Cd₅STeSe₃ (space group #6) by PBEsol => volume of the conventional unit cell 572.7 Å³, number of atoms in the cell 20
GdPd₃P (space group #129) by PBE+U => volume of the conventional unit cell 179.1 Å³, number of formula units Z 2